Simulation summary

monoclinic WSeTe (C2/m, monoclinic), two-dimensional crystal, 2-layer slab by rVV10 → cleavage energy E$_{cl}$ 0.44 J m-2
HfS2Br2 (C2/m), sheet, 2 layers by SCAN+rVV10 → cleavage energy E$_{cl}$ 0.20 J m-2
NbS2H (R3m), sheet, 4 layers by HSE06+D3 → cleavage energy E$_{cl}$ 0.35 J m-2
trigonal InSiS$_{3}$ (P$\bar{3}$1m, trigonal), two-dimensional crystal, 2-layer slab by rev-vdW-DF2 → cleavage energy E$_{cl}$ 0.29 J m-2
VTe2H (R3m), sheet, 3 layers by rVV10 → cleavage energy E$_{cl}$ 0.47 J m-2
rhombohedral Mn$_{3}$PtS$_{8}$ (R$\bar{3}$m, rhombohedral), two-dimensional crystal, 2-layer slab by r²SCAN+rVV10 → cleavage energy E$_{cl}$ 0.33 J m-2
Ga2Se5 (C2/m), sheet, 2 layers by DFT-LDA → cleavage energy E$_{cl}$ 0.21 J m-2